Compound & Method & Remark & Result \\
\hline
monolayer MoSSe (Se side down) on Rh(111) & r2SCAN+rVV10 & - & unrelaxed work of adhesion 1.394 J m⁻²; out-of-plane spacing between the 2D layer and the electrode 2.369 angstrom; work function Φ of the contact 5.231 eV; vacuum level (VL) shift due to the added sheet 0.117 eV \\
MoSi$_{2}$ (110)/monolayer MoSSe (S side down) & r2SCAN+rVV10 & - & unrelaxed work of adhesion 1.027 J m⁻²; out-of-plane spacing between the 2D layer and the electrode 2.607 angstrom; work function Φ of the contact 4.132 eV; vacuum level (VL) shift due to the added sheet -0.079 eV \\
Re (0001)/monolayer MoSi$_{2}$N$_{4}$ & r2SCAN+rVV10 & - & unrelaxed work of adhesion 0.500 J m⁻²; out-of-plane spacing between the 2D layer and the electrode 3.172 angstrom; work function Φ of the contact 5.047 eV; vacuum level (VL) shift due to the added sheet -1.240 eV \\
monolayer BiOBr on Au(100) & r2SCAN+rVV10 & - & unrelaxed work of adhesion 0.415 J m⁻²; out-of-plane spacing between the 2D layer and the electrode 2.983 angstrom; work function Φ of the contact 5.139 eV; vacuum level (VL) shift due to the added sheet -0.521 eV \\
Cr (110)/monolayer PtSe$_{2}$ & r2SCAN+rVV10 & the sheet didn't stay whole & unrelaxed work of adhesion 2.241 J m⁻²; out-of-plane spacing between the 2D layer and the electrode 2.168 angstrom; work function Φ of the contact 5.035 eV; vacuum level (VL) shift due to the added sheet 0.048 eV \\
monolayer GaTe on Hf(10-10) & r2SCAN+rVV10 & the sheet didn't stay whole & unrelaxed work of adhesion 2.92 J m⁻²; out-of-plane spacing between the 2D layer and the electrode 2.19 angstrom; work function Φ of the contact 3.95 eV; vacuum level (VL) shift due to the added sheet 0.744 eV \\
PdTe$_{2}$/monolayer BiOBr & r2SCAN+rVV10 & - & unrelaxed work of adhesion 0.218 J m⁻²; out-of-plane spacing between the 2D layer and the electrode 3.503 angstrom; work function Φ of the contact 4.791 eV; vacuum level (VL) shift due to the added sheet -0.049 eV \\
Ta$_{2}$Se/monolayer PtSe$_{2}$ & r2SCAN+rVV10 & - & unrelaxed work of adhesion 0.360 J m⁻²; out-of-plane spacing between the 2D layer and the electrode 3.24 angstrom; work function Φ of the contact 3.77 eV; vacuum level (VL) shift due to the added sheet 0.760 eV \\
NiSi$_{2}$ (110)/monolayer HfSe$_{2}$ & r2SCAN+rVV10 & - & unrelaxed work of adhesion 0.362 J m⁻²; out-of-plane spacing between the 2D layer and the electrode 3.208 angstrom; work function Φ of the contact 4.873 eV; vacuum level (VL) shift due to the added sheet 0.167 eV \\
Y (10$\bar{1}$0)/monolayer SnS$_{2}$ & r2SCAN+rVV10 & the sheet didn't stay whole & unrelaxed work of adhesion 11.937 J m⁻²; out-of-plane spacing between the 2D layer and the electrode -0.967 angstrom; work function Φ of the contact 3.433 eV; vacuum level (VL) shift due to the added sheet 1.567 eV \\
Ti (11$\bar{2}$0)/monolayer PbI$_{2}$ & r2SCAN+rVV10 & the sheet didn't stay whole & unrelaxed work of adhesion 2.688 J m⁻²; out-of-plane spacing between the 2D layer and the electrode 2.055 angstrom; work function Φ of the contact 3.350 eV; vacuum level (VL) shift due to the added sheet 1.689 eV \\
Ag (100)/monolayer ZrSe$_{2}$ & r2SCAN+rVV10 & - & unrelaxed work of adhesion 0.853 J m⁻²; out-of-plane spacing between the 2D layer and the electrode 2.535 angstrom; work function Φ of the contact 4.336 eV \\
Re (10$\bar{1}$0)/monolayer ZrS$_{2}$ & r2SCAN+rVV10 & the sheet didn't stay whole & unrelaxed work of adhesion 2.906 J m⁻²; out-of-plane spacing between the 2D layer and the electrode 1.604 angstrom; work function Φ of the contact 4.827 eV; vacuum level (VL) shift due to the added sheet 0.409 eV \\
Pt$_{3}$Sn (111)/monolayer ZrNCl & r2SCAN+rVV10 & - & unrelaxed work of adhesion 0.325 J m⁻²; out-of-plane spacing between the 2D layer and the electrode 3.50 angstrom; work function Φ of the contact 5.165 eV; vacuum level (VL) shift due to the added sheet -0.263 eV \\
TiC (100)/monolayer PtSe$_{2}$ & r2SCAN+rVV10 & - & unrelaxed work of adhesion 0.703 J m⁻²; out-of-plane spacing between the 2D layer and the electrode 2.72 angstrom; work function Φ of the contact 4.64 eV; vacuum level (VL) shift due to the added sheet 0.120 eV \\
monolayer Bi2Se3 on VSe2 & r2SCAN+rVV10 & - & unrelaxed work of adhesion 0.270 J m⁻²; out-of-plane spacing between the 2D layer and the electrode 3.322 angstrom; work function Φ of the contact 5.228 eV \\
Mg (10$\bar{1}$0)/monolayer ZrS$_{2}$ & r2SCAN+rVV10 & - & unrelaxed work of adhesion 1.122 J m⁻²; out-of-plane spacing between the 2D layer and the electrode 1.901 angstrom; work function Φ of the contact 3.785 eV; vacuum level (VL) shift due to the added sheet 1.445 eV \\
Sc (0001)/monolayer Bi$_{2}$Te$_{3}$ & r2SCAN+rVV10 & the sheet didn't stay whole & unrelaxed work of adhesion 4.06 J m⁻²; out-of-plane spacing between the 2D layer and the electrode 2.15 angstrom; work function Φ of the contact 3.70 eV; vacuum level (VL) shift due to the added sheet 0.823 eV \\
monolayer WS2 on Mo(110) & r2SCAN+rVV10 & - & unrelaxed work of adhesion 1.607 J m⁻²; out-of-plane spacing between the 2D layer and the electrode 2.384 angstrom; work function Φ of the contact 4.703 eV; vacuum level (VL) shift due to the added sheet -0.172 eV \\
Ga (010)/monolayer WS$_{2}$ & r2SCAN+rVV10 & - & unrelaxed work of adhesion 0.353 J m⁻²; out-of-plane spacing between the 2D layer and the electrode 3.098 angstrom; work function Φ of the contact 4.803 eV \\
VSe$_{2}$/monolayer α-In$_{2}$Se$_{3}$ (octahedral In down) & r2SCAN+rVV10 & - & unrelaxed work of adhesion 0.259 J m⁻²; out-of-plane spacing between the 2D layer and the electrode 3.418 angstrom; work function Φ of the contact 5.227 eV; vacuum level (VL) shift due to the added sheet -1.167 eV \\
Bi (0001)/monolayer BiOI & r2SCAN+rVV10 & - & unrelaxed work of adhesion 0.272 J m⁻²; out-of-plane spacing between the 2D layer and the electrode 3.23 angstrom; work function Φ of the contact 4.22 eV; vacuum level (VL) shift due to the added sheet 0.210 eV \\
W (110)/monolayer PtTe$_{2}$ & r2SCAN+rVV10 & the sheet didn't stay whole & unrelaxed work of adhesion 2.00 J m⁻²; out-of-plane spacing between the 2D layer and the electrode 2.49 angstrom; work function Φ of the contact 4.89 eV; vacuum level (VL) shift due to the added sheet -0.204 eV \\
Co (10$\bar{1}$0)/monolayer GeSe & r2SCAN+rVV10 & the sheet didn't stay whole & unrelaxed work of adhesion 3.07 J m⁻²; work function Φ of the contact 4.83 eV; vacuum level (VL) shift due to the added sheet -0.214 eV \\